{"compound": "IrPd2BiSbTe", "space_group": "Pnma", "method": "GGA-PBEsol", "B0 [GPa]": 125}
{"compound": "Ga2SbN2As", "space_group": "P3m1", "method": "GGA-PBEsol", "frequency of the lowest Γ-point optical mode (negative values denote imaginary frequencies) [cm^-1]": 70.62}
{"compound": "Cu2InGaTe4", "space_group": "I-4", "method": "r²SCAN+D3(BJ)", "frequency of the lowest Γ-point optical mode (negative values denote imaginary frequencies) [cm^-1]": 37.02}
{"compound": "YPSe2S2", "space_group": "P-1", "method": "r²SCAN+rVV10", "maximum phonon frequency [cm^-1]": 605, "highest long-wavelength LO phonon frequency ωLO [cm^-1]": 605, "average phonon frequency [cm^-1]": 218, "Debye temperature from the mean phonon frequency [K]": 418, "largest gap in the phonon spectrum [cm^-1]": 75, "zero-point energy [meV atom⁻¹]": 40.5}
{"compound": "Cu2HgGeSeS3", "space_group": "Cm", "system": "Cr_Cu", "method": "r²SCAN, against HSE06's band edges", "donor level below the CBM [eV]": 0.09, "ionisation energy of the defect's deepest level with respect to the closer band edge [eV]": 0.32}
{"compound": "amorphous Ge9Se75S16", "method": "r²SCAN+rVV10", "remark": "a learned potential made the glass", "mean Z*_Ge [e]": 2.43, "mean Z*_S [e]": -0.65, "mean Z*_Se [e]": -0.16}
{"compound": "AlNbO4", "space_group": "P2/c", "system": "at 600 K", "method": "r²SCAN", "lattice component of thermal conductivity (κl) [W m⁻¹ K⁻¹]": 5.0, "lattice contribution to thermal conductivity in the isotopically pure limit [W m⁻¹ K⁻¹]": 5.0, "phonon thermal conductivity for a grain size of 100 nm [W m⁻¹ K⁻¹]": 4.2, "lattice thermal diffusivity (D_lat) [mm²/s]": 1.3, "CV per unit volume [MJ/(m³ K)]": 3.73, "heat-capacity-weighted relative anharmonic linewidth (% of phonon frequency)": 3.7}
{"compound": "K2AuP", "space_group": "Cmcm", "method": "r²SCAN", "total magnetic moment per atom [μB/atom]": 0.0}
{"compound": "cubic Y2O3", "system": "O_i–O_i", "method": "PBE0", "double donor level (2+/+) above Ev [eV]": 0.78, "donor level (+/0) above Ev [eV]": 1.27, "transition level (0/2−) above Ev [eV]": 2.31}
{"compound": "Bi4O5S", "space_group": "P-1", "method": "r²SCAN+rVV10", "theoretical density [g cm⁻³]": 8.92, "E_compound − E_competing phases [meV atom⁻¹]": 36, "cohesive energy per atom [eV/atom]": 3.94}
{"compound": "Ra4AcMn3O12", "space_group": "R-3m", "method": "r²SCAN+U", "magnitude of the Mn spin magnetic moment with spin-orbit coupling [μ_B]": 2.49, "total spin magnetization with SOC [μB per formula unit]": 8.02}
{"compound": "Nd2O2(O2)", "space_group": "C2/m", "system": "(001) surface", "method": "r²SCAN", "surface energy γ [J m⁻²]": 1.0}
{"compound": "Na2Li(NH2)3", "space_group": "P42/m", "method": "r²SCAN", "frequency of the highest polar LO mode [cm^-1]": 3499}
{"compound": "La2FeSn", "space_group": "R3m", "method": "r²SCAN", "remark": "not the ground state", "volume [Å³ per atom]": 27}
{"compound": "Th(NO3)2(OH)2·2H2O", "space_group": "C2/c", "method": "r²SCAN+rVV10", "single-crystal elastic constant C46 [GPa]": -0.9}
{"compound": "CaRhMnSi2", "space_group": "I-4m2", "method": "HSE", "remark": "doubtful; without LO-TO splitting", "highest optical phonon frequency at Γ [cm^-1]": 363}
{"compound": "Zn2Ga3Al", "space_group": "Cmmm", "method": "r²SCAN", "worst-axis resistivity scaling figure of merit ρ0 × λ [×10⁻¹⁶ Ω m²]": 6.25}
{"compound": "MnSe2", "space_group": "P-3m1", "system": "120° spin-spiral state", "method": "rev-vdW-DF2", "remark": "doubtful", "ΔE vs. the calculation with initially parallel spins [meV per Mn atom]": 12.02}
{"compound": "MgNbVO6", "space_group": "P42nm", "method": "HSE", "computed direct band gap [eV]": 2.24, "computed E_gap with SO coupling [eV]": 2.24}
{"compound": "LiAlSn2O6", "space_group": "R3", "method": "N12", "one-third of the trace of the high-frequency dielectric tensor": 3.883, "static refractive index n(0) averaged over directions": 1.970, "signed birefringence (nε − nω)": -0.007}
{"compound": "Cu2Ga2TeS3", "space_group": "C2", "system": "F on Te's site, in the growth that favours it most", "method": "r²SCAN with HSE06 band edges", "E_f(q = +1, EF = E_VBM) [eV]": 0.51, "E_f(q = 0, EF = E_VBM) [eV]": 1.86, "E_f(q = -1, EF = E_VBM) [eV]": 2.96}
{"compound": "InCrSbO6", "space_group": "P42nm", "system": "300 K", "method": "r²SCAN+U", "a-axis phonon thermal conductivity κph [W m⁻¹ K⁻¹]": 13, "κL along b [W m⁻¹ K⁻¹]": 13, "κL along c [W m⁻¹ K⁻¹]": 13}
{"compound": "KRhGa2", "space_group": "P4/nmm", "method": "r²SCAN+rVV10", "theoretical density [g cm⁻³]": 4.38, "E_compound − E_competing phases [meV atom⁻¹]": 201, "cohesive energy per atom [eV/atom]": 3.47, "density of states at the Fermi level [per eV per atom]": 0.38}
{"compound": "PtS2/Mo0.75W0.25Te2 heterobilayer", "method": "r²SCAN+rVV10 with HSE06 band edges", "remark": "this method failed a lab check: barrier for holes", "valence band offset (Mo0.75W0.25Te2 relative to PtS2) [eV]": 1.79}